crystal & symmetry & theory & lightness in the CIE L*a*b* color space & color coordinate a* & CIE b* & CIE 1976 a,b chroma \\
\hline
SrCa4Pd & Immm & r2SCAN & 86 & -1 & 12 & 12 \\
PdAu$_2$Zn & P4/mmm & r2SCAN & 83 & -1 & 8 & 8 \\
Co$_3$Pt & Pmmn & r2SCAN & 87 & -1 & 1 & 2 \\
ScZrSb$_2$ & R$\bar{3}$m & r2SCAN+rVV10 & 71 & 3 & -1 & 3 \\
Ni$_2$RuIr & I$\bar{4}$m2 & r2SCAN & 90 & -1 & 2 & 2 \\
BaPd2InGe & P4/nmm & r2SCAN & 82 & -7 & 23 & 23 \\
tetragonal Ta2Ru5ZnB2 & P4/mbm & r2SCAN & 78 & 0.00 & -1 & 1 \\
NbPd$_3$Pt$_4$ & I4/mmm & r2SCAN & 85 & 0.00 & 5 & 5 \\
Co$_2$PtSe$_4$ & Fd$\bar{3}$m & r2SCAN & 77 & -3 & 4 & 5 \\
YPtCuSn2 & I-4m2 & r2SCAN & 74 & 1 & 0.00 & 1 \\
Ag2Zn & I4/mmm & r2SCAN & 97 & -7 & 20 & 22 \\
La$_2$NiRh & Amm2 & r2SCAN & 81 & 0.00 & 3 & 3 \\
LaY2GaC & P4/mmm & r2SCAN & 75 & 1 & -2 & 3 \\
Y$_3$Au$_3$Zn$_8$ & C2/m & r2SCAN & 81 & 3 & 4 & 5 \\
CaMg$_{14}$Hf & P$\bar{6}$m2 & r2SCAN & 92 & -1 & 1 & 1 \\
La$_2$MgNi$_3$Sb$_4$ & P$\bar{4}$m2 & r2SCAN & 75 & -1 & 5 & 6 \\